compound & space group & experiment & method & result \\
\hline
La2Pd2Cu & Immm & - & DFT-r2SCAN & elastic stiffness C11 124 GPa; elastic stiffness C12 74.2 GPa; elastic stiffness C13 68.2 GPa; elastic stiffness C22 107 GPa; elastic stiffness C23 57.8 GPa; elastic stiffness C33 117 GPa \\
Mg5Au4Ga & P4/mmm & - & DFT-r2SCAN & elastic stiffness C11 101 GPa; elastic stiffness C12 75.6 GPa; elastic stiffness C13 71.4 GPa; elastic stiffness C33 98.2 GPa; elastic stiffness C44 52.5 GPa; elastic stiffness C66 51.7 GPa \\
Heusler NbCo2Al & Fm-3m & saturation moment per atom 0.338 μB (at 4.2 or 5 K) & LAK & net magnetization 0.50 Bohr magnetons per atom \\
LiCaGaP2 & C2/m & - & DFT-r2SCAN & energy above hull (E_hull) 39 meV atom⁻¹; cohesive energy 3.55 eV atom⁻¹; density 2.93 g/cm3 \\